crystal & space group & theory & centre of the filled Ru d states [eV] \\
\hline
MoRu40Si39 & I4/m & r²SCAN & -3.70 \\